DFT results

r2SCAN meta-GGA predicts that monoclinic V7CrGa4N4 (space group Pm, monoclinic) has a cell volume V of 187.0 Å³ and a number of formula units Z of 1.
PET-MAD-S 1.6 (machine-learned potential) gives monoclinic La3YPSbBi2 (space group Pm, monoclinic) a cell volume V (Z = 1) of 261.0 Å³ and a volume per atom of 32.63 Å³.
DFT (PBEsol) gives orthorhombic MgCd5Se6 (space group C222, orthorhombic) a cell volume V of 666.7 Å³ and a number of formula units Z of 2.
HSE06 hybrid DFT gives orthorhombic Cd3STe2 (space group Imm2, orthorhombic) a cell volume V (12 atoms) of 380.7 Å³.
DFT (PBE) gives orthorhombic W3B (space group Pnma, orthorhombic) a cell volume V of 216.0 Å³ and a number of formula units Z of 4.
vdW-DF3-opt2 gives HfZr2MoN4 (space group P-6m2) a cell volume V of 90.43 Å³, a number of atoms in the cell of 8 and a volume per atom of 11.30 Å³.
PET-OMat-S (machine-learned potential) predicts that SiGe (space group Imm2) has a cell volume V of 185.4 Å³ and a number of formula units Z of 4.
DFT (PBE) gives orthorhombic K4ClBr3 (space group Cmmm, orthorhombic) a cell volume V of 506.6 Å³ and a number of formula units Z of 2.
PET-OMat-S (machine-learned potential) gives tetragonal LiMnAs (space group P4/nmm, tetragonal) a cell volume V of 89.40 Å³ and a number of formula units Z of 2.
WC predicts that cubic CoTi2 (space group Fm-3m, cubic) has a cell volume V of 188.0 Å³ and a number of atoms in the cell of 12.
DFT (PBEsol) gives tetragonal Rb2CuBiF6 (space group P4/mmm, tetragonal) a cell volume V of 187.0 Å³ and a number of formula units Z of 1.
HSE06 hybrid DFT gives triclinic Cd15Ga16SnO16N16 (space group P1, triclinic) a cell volume V of 861.4 Å³ and a number of atoms in the cell of 64.
MACE-MPA-0 (machine-learned potential) predicts that monoclinic Ga3ScO6 (space group Cm, monoclinic) has a cell volume V (20 atoms) of 231.0 Å³.
r2SCAN meta-GGA gives trigonal Ti2Ru3Ge (space group P-3m1, trigonal) a cell volume V of 83.94 Å³ and a number of formula units Z of 1.
PET-OMat-S (machine-learned potential) gives FeCo2Ga (space group Fm-3m) a cell volume V of 187.2 Å³ and a number of formula units Z of 4.
DFT-LDA predicts that rhombohedral Pt3NiAl4 (space group R3, rhombohedral) has a cell volume V (hexagonal axes) of 327.9 Å³ and a number of formula units Z of 3.
r2SCAN meta-GGA predicts that monoclinic ScSbSe3 (space group P2_1/m, monoclinic) (remark: doubtful: this method may have relaxed the cell to another structure than the given one) has a cell volume V (10 atoms) of 286.2 Å³.
r2SCAN+U gives ilmenite CoTiO3 a cell volume V (hexagonal axes, 30 atoms) of 310.5 Å³.
DFT (PBE) gives MgLaAuAl (space group F-43m) a cell volume V (16 atoms) of 372.3 Å³ and a volume per atom of 23.27 Å³.
PET-OMat-S+D3(BJ) (machine-learned potential) gives Bi2InSbSe6 (space group Cm) a cell volume V of 542.1 Å³ and a number of formula units Z of 2.
DFT (PBEsol) gives tetragonal Ta4Ru3Al (space group P4/mmm, tetragonal) a cell volume V of 126.8 Å³ and a number of formula units Z of 1.
r2SCAN meta-GGA predicts that monoclinic InSBr (space group P2_1/c, monoclinic) has a cell volume V of 339.7 Å³ and a number of formula units Z of 4.
AM05 predicts that zinc-blende NiO (space group F-43m) has a cell volume V of 85.68 Å³, a number of atoms in the cell of 8 and a volume per atom of 10.71 Å³.
DFT-LDA predicts that tetragonal SiGa (space group I-4m2, tetragonal) has a cell volume V (Z = 2) of 65.57 Å³.